r2SCAN gives hexagonal In1 Sc1 Sr1 (P6₃/mmc) a L* of 76, an a* coordinate in CIELAB color space of 7, a yellowness (b*) of 7 and a CIELAB chroma C* of 10.
r2SCAN predicts that Pt2Au4Ga (I4/mmm) has a density of 18.09 g/cc, a decomposition energy ΔE_d (compound minus competing phases) of 26 meV per atom, an energy of cohesion of 4.18 eV per atom and a D(E_F) of 0.25 per eV per atom.
When MnI2(H2O)2 (phase not stated) is measured, the formation enthalpy is -201.4 kcal/mol (298 K). r2SCAN+U+rVV10 predicts that monoclinic MnI₂·2H₂O (C2/m) has a formation enthalpy of -1.01 eV per atom.
r2SCAN+rVV10 shifted to the HSE06 gap gives orthorhombic Ba1 S3 Sn1 (Pnma) a n_∞ of 2.59, an ε_∞ of 6.69, a refractive index n (λ = 589 nm) of 2.89, a birefringence Δn at long wavelengths of 0.095, a Δn(589 nm) of 0.295 and a threshold energy for direct absorption of 1 per micrometer of 2.08 eV.
HSE06 predicts that orthorhombic Co1 F7 Mg1 Na2 (Imma) has a magnitude of the largest Co magnetic moment within atomic spheres of 3.23 μB and a magnitude of the largest F magnetic moment within atomic spheres of 0.11 μB.
HSE06+D3 predicts that Ag2ZnSiTe4 (I-42m) has a formation enthalpy of -0.17 eV per atom.
r2SCAN predicts that tetragonal Ge1 Ir2 Zn1 (P4/mmm) has a formation enthalpy of -0.18 eV per atom.
r2SCAN gives the (001) surface plane of tetragonal Cu6 Ge2 Y1 (P4/mmm) a surface energy of 1.34 J m-2.
r2SCAN gives hexagonal C2 Re3 W1 (P6̄m2) a calculated VBM–CBM gap of 0.00 eV.
r2SCAN+U predicts that triclinic Ca1 O14 P4 V2 (P1̄) has a shear modulus μ of 48.6 GPa, an elastic modulus of 122 GPa, a Poisson ratio (ν) of 0.25, a density of 3.21 g/cc, a bulk modulus (K) of 72.7 GPa and a universal anisotropic index of 1.6.
r2SCAN predicts that La5Pd2Bi (I4/mcm) has a principal EFG component V_zz at the Pd site of -2.68 ×10²¹ V/m², a η_Q(Pd) of 0.53, an absolute value of eQV_zz/h at the palladium nucleus of 42.8 MHz, a Pd NQR frequency ν_NQR (highest line) of 12.2 MHz, a principal EFG component V_zz at the Bi site of -3.68 ×10²¹ V/m² and a η_Q(Bi) of 0.00.
PBE0-1/3 predicts that monoclinic Ag3 Au1 K4 S8 Zr2 (C2) (ε_[001] = +0.8%, uniaxial) has a calculated lowest direct band-gap energy E_dir of 3.880 eV.
r2SCAN gives MgIn2GeN4 (I-42m) (at 300 K) a cubic anharmonic force as a percentage of the harmonic force at classical thermal displacements of 15, a % of heat-carrying phonon scattering from 4ph processes of 4 and a percentage of lattice thermal conductivity from wave-like tunnelling of 0.00.
r2SCAN predicts that monoclinic Ce1 O3 Rb2 (C2/m) has a hole mass 18° off the a-axis of 2.6 m_0, a m_h* along b of 5.0 m_0 and a hole effective mass at 18 degrees from the direction perpendicular to the ab plane of 5.9 m_0.
r2SCAN predicts that monoclinic Hf1 N6 Zr4 (C2/m) has a density of 7.40 g/cc, a decomposition energy ΔE_d (compound minus competing phases) of 28 meV per atom, an energy of cohesion of 7.11 eV per atom and a D(E_F) of 0.24 per eV per atom.
r2SCAN predicts that monoclinic In1 La2 O6 Y1 (P2₁/c) (absolute temperature 300 K) has a median heat-carrier MFP of 31 nm, a median heat-carrier speed of 2.7 km/s and a median heat-carrier lifetime of 10 ps.